DFT results

At the revPBE+D3 level, fcc palladium shows a local spin moment on Pd of 0.00 μB.